Computed values

r²SCAN+rVV10 gives Sr2BiAlSe5 (Cmc21) a convex hull distance ΔE_hull of 3 meV per atom, an E_coh of 4.12 eV/atom, a density ρ of 5.45 g/cm³ and a ΔH_f (incl. SOC) of -1.455 eV/atom. DFT-PBEsol predicts that ZnTe (P6422) (+1.2% biaxial strain in the (11-20) plane) has a frequency of the lowest Γ-point optical mode (negative values denote imaginary frequencies) of 49.43 1/cm. DFT-r2SCAN gives Sr3SeF3 (R-3) a formation energy per atom of -3.33 eV/atom. DFT-r2SCAN gives ScMgAg (No. 62) a real part of the relative permittivity at 633 nm of -10 and an ε_2 at 633 nm of 11. vdW-DF-C09 gives V2MoTe6 (No. 12) a density of electronic states g(E) within roughly 0.4 eV on either side of the Fermi level of 0.522 states/eV per atom. DFT-r2SCAN predicts that an YAu/cadmium selenide (000-1) Schottky junction has an interfacial energy per unit area (γ_int) of -1.25 J m⁻². DFT-PBEsol predicts that Ra3Sr3S2O4 (P-1) has a mean high-frequency relative permittivity of 4.594 and a long-wavelength index of refraction (isotropic average) of 2.143. DFT-PBEsol gives MnPt2Al4 (No. 166) a formation energy per atom of -0.76 eV/atom. linear response in r²SCAN gives ZrAs (Fm-3m) an electron-phonon mass enhancement parameter λ at the r2SCAN level of 0.91. DFT-r2SCAN gives MnScInS3 (No. 63) a c-axis hole mass m_h,c of 0.48 mₑ, an effective hole mass parallel to a of 0.71 mₑ and a m_h* (∥ b) of 0.74 mₑ. r²SCAN+D3(BJ) gives AuS (C2/m) a shortest interatomic distance involving Au of 2.296 Å. DFT-r2SCAN gives Sc3Ru3BP2 (No. 189) a magnitude of the Ru quadrupole coupling constant of 59.0 MHz, a highest Ru NQR frequency of 16.4 MHz, an electric field gradient V_zz at B of -0.14 ×10²¹ V/m², a (V_xx − V_yy)/V_zz at the B site of 0.00, a magnitude of the B quadrupole coupling constant of 0.135 MHz and a highest B NQR frequency of 0.068 MHz. DFT-r2SCAN predicts that Sc6AuIn5 (Cmmm) has an antiferromagnetic-to-paramagnetic transition temperature of 146 K, a mean-field critical temperature of 208 K, a Curie–Weiss temperature of 156 K and a width of the magnon spectrum of 522 meV. DFT-HSE06 gives the (1 0 0) PbSn4Se5 surface (No. 12) (d_slab = 18.3 Å) (remark: doubtful: the cells may differ in a second way, such as a distortion that only some of them made, so their differences needn't come from the stated change) a CBM depth below vacuum of 4.35 eV. DFT-r2SCAN gives Hf3Pd2Al4 (C2/m) a real part of the relative permittivity at 633 nm of 1.7 and an ε_2 at 633 nm of 18. DFT-r2SCAN predicts that Ti5Ir6In (No. 65) has an unscreened free-carrier plasma energy ħω_p of 3.92 eV, a lowest bare plasma energy over all polarisations of 2.79 eV, a ħω of the lowest plasmon of 13.11 eV, an absorptance averaged over the solar spectrum in the opaque limit of 44 %, a visible transmittance T_vis at a film thickness of 10 nm of 14 % and a spectral width of the hyperbolic regime of 0.00 eV. PET-OMAD-S (machine-learned potential) predicts that Ti2Hg (No. 139) has a frequency of the lowest Γ-point optical mode (negative values denote imaginary frequencies) of 88.91 1/cm. r²SCAN+U predicts that CaFeO2Br (No. 12) has a net spin moment of 0.00 Bohr magnetons per atom. r²SCAN+rVV10 predicts that MgIn2Te4 (No. 82) has a V/N of 35.2 Å^3/atom. r²SCAN+rVV10 predicts that CaLaAsTe (No. 160) (300 K) has a third- to second-order force ratio F_3/F_2 in percent at classical thermal displacements of 18, a 100 × τ_4ph⁻¹/τ_total⁻¹ for heat-carrying modes of 8 and a Wigner coherence term as a percentage of total κ_L of 1. DFT-PBEsol predicts that Cd2Zn4SOTe4 (No. 5) has a frequency of the lowest Γ-point optical mode (negative values denote imaginary frequencies) of 36.87 1/cm. DFT-r2SCAN predicts that the dilute limit of Cr doping in C49 HfSi2 (No. 63) (remark: it replaces Hf) has an enthalpy of solution at saturation of 1.56 eV, a change in volume on solute incorporation of -4.8 Å³ per solute atom and a μ_solute of 2.8 μB. r²SCAN+rVV10 predicts that Mn3AlTe6 (No. 6) has a calculated energy gap including spin-orbit interaction of 0.00 eV. DFT-r2SCAN predicts that MoPt2-type VNi2 (300 K) (remark: metallic, and in good metals electrons carry most of the heat; the lattice part leaves out scattering by electrons, so may be too high) has an electronic contribution to the thermal conductivity at 300 K (Wiedemann–Franz law) of 51 W m-1 K-1, a lattice contribution to the thermal conductivity parallel to a of 38 W m-1 K-1, a b-direction phonon thermal conductivity k_ph of 29 W m-1 K-1 and a c-axis lattice thermal conductivity of 25 W m-1 K-1.